With r2SCAN meta-GGA, we obtain for orthorhombic Cu₂Ga₃Y₂ (Cmcm, No. 63) a D(EF) of 0.55 per eV per atom.

With r2SCAN meta-GGA, we obtain for AgCdInSe3 (Cm) an atomic volume of 28 Å³ per atom.